beta-tungsten diphosphide; r²SCAN; density 9.20 g/cm3; E_coh 5.32 eV atom⁻¹; N(EF) 0.18 per eV per atom; vs experimental value: density = 9.17 g/cm³ (MoP2 type)
B2 ruthenium monosilicide; SevenNet-0 (machine-learned potential); ΔEf -0.61 eV atom⁻¹; vs experimental value: RuSi (phase not stated): formation enthalpy = -67 kJ/mol (298 K)
C16 CuAl₂, at 6 GPa; PET-OMAD-S (machine-learned potential) (remark: without LO-TO splitting); maximum zone-center phonon frequency (no LO-TO splitting) 356 cm⁻¹
Ti2O3(SO4) (Fdd2); r²SCAN; V/N 18.0 Å³/atom
RuBe3 (I4/mmm); r²SCAN; V/N 9.4 Å³/atom
TiNa₂O₃ (#14), gap: G0W0, wavelength: 278, thickness: 500; r²SCAN+rVV10 with independent particles and G0W0's gap, at long wavelengths; long-wavelength refractive index (IPA) 1.72; IPA birefringence Δn(0) in the static limit 0.095
KIF6 (R-3); vdW-DF3-opt2; magnetic moment 0.00 μB per atom
delafossite copper indium oxide; the Bethe-Salpeter equation (on r²SCAN's bands); BSE binding energy of the lowest singlet exciton 0.275 eV; ΔEST 43.7 meV
RuNbO4 (I41md); r²SCAN; maximum local magnetic moment 0.59 Bohr magnetons; saturation magnetisation μ_0M_s 0.17 T; magnitude of the spin polarisation of the Fermi-level density of states 100 %; E(lowest non-FM order) − E(FM) 4 meV per magnetic atom
BaAg2GeSe4 (I222); HSE; calculated smallest valence-to-conduction band separation at the same k-point 0.92 eV; vs experimental value: band gap = 1.57 eV (orthorhombic)
ilmenite lithium niobate; r²SCAN; ΔEf -2.77 eV atom⁻¹; vs experimental value: LiNbO3 (hexagonal, R3c): formation enthalpy = -1365.2 kJ/mol (298 K)
InSb3Se4S2, sheet; HSE; calculated VBM–CBM gap 1.15 eV
BaAu3Ge (P4mm); r²SCAN; density 11.28 g/cm3; E_hull (compound itself excluded from the hull) 25 meV atom⁻¹; E_coh 3.79 eV atom⁻¹; N(EF) 0.38 per eV per atom
Fe2Se3 (C2/m); r²SCAN; E(lowest non-FM order) − E(FM) -355 meV per magnetic atom
mercury(II) bromide iodide (HgIBr) (#36); r²SCAN+D4; magnetic moment 0.00 μB per atom
nickel(II) oxide (NiO) (#166), Au substituting for Ni (AuNi), under -3% of biaxial strain in the (0001) plane, 1 in 14; revPBE; calculated energy separation between the highest filled and lowest empty states 0.000 eV
FeTiS2I2 (Imm2); r²SCAN+rVV10; ΔEf -0.87 eV atom⁻¹
V₁₀Ti₇Na₁₂O₃₅ (#187); a learned potential, on a structure that the potential relaxed and DFT didn't; equilibrium volume V0 from ML force field relaxation only (no DFT relaxation) 10.69 Å³/atom; MLIP formation energy (MLIP-relaxed structure, no DFT relaxation) -2.610 eV atom⁻¹; energy relative to competing phases from a machine-learning potential, on a geometry optimized with the potential but not with DFT 54 meV atom⁻¹
AgRuTa₂ (#139); PET-OMAD-S (machine-learned potential); lowest zone-centre optic mode frequency (negative when imaginary) 115.3 cm⁻¹
lithium tetracyanoborate (LiBC₄N₄) (#215); r²SCAN; V/N 16.6 Å³/atom
PbTe (P63/mmc), temperature: 600, bands: hse06; Boltzmann transport with scattering in proportion to the density of states (r²SCAN's bands fitted to HSE06's, with spin-orbit coupling); S (undoped, T = 600 K, τ⁻¹ ∝ DOS) -11 μV K⁻¹
Co₂SrH₇ (#65); r²SCAN; density 4.34 g/cm3; E_hull (compound itself excluded from the hull) 174 meV atom⁻¹; E_coh 2.84 eV atom⁻¹; N(EF) 0.12 per eV per atom
TaMgLi₃O₅ (#2); HSE; calculated VBM–CBM gap 6.21 eV
sodium dithionate (Na₂S₂O₆) (#58); GGA-PBE; density 2.31 g/cm3; E_hull (compound itself excluded from the hull) 21 meV atom⁻¹; E_coh 4.27 eV atom⁻¹
BaPd3 (R-3m); r²SCAN; density 9.30 g/cm3; E_hull (compound itself excluded from the hull) -1 meV atom⁻¹; E_coh 4.10 eV atom⁻¹; N(EF) 0.78 per eV per atom
Bi₂TlNaSe₄ (#166); r²SCAN; magnetic moment 0.00 μB per atom
Pb₃SnSe₄ (#221); GGA-PBEsol; density 7.846 g/cm3; nearest-neighbor distance averaged over all atoms 3.034 Å; lattice parameter a 6.069 Å; Pb–neighbour distance averaged over the 6 closest atoms 3.034 Å; Sn–neighbour distance averaged over the 6 closest atoms 3.034 Å
CoKCl₃ (#221); r²SCAN+U fit to orders; spin-wave bandwidth (total-energy mapping method) 53 meV; Curie-Weiss temperature from energy mapping -370 K; spin-wave velocity vsw from exchange constants fitted to different magnetic orders 22.6 km/s; molecular-field Néel point (fit to ordered spin states) 306 K
ZnTe co-doped with 10^18.62 cm⁻³ As and 10^18.5 cm⁻³ Al and grown at 1000 °C with an anion share of 0.66; r²SCAN; log10 p (cm^-3) 18.96; acceptor level EA 0.0447 eV; log10 concentration at the solubility limit (at./cm³) 20.05; supersaturation Δμ -0.437 eV
Ge₂Sb₂Se₅ (#8); r²SCAN; mean first-shell distance ⟨R⟩ for the Se site 2.886 Å
ZnMgO₂ (#156), +3% uniaxial strain along [0001]; GGA-PBEsol; V/N 12.0 Å³/atom
Re₃Zr₄ (#191); r²SCAN; resistivity ρ at 300 K 36.3 μΩ·cm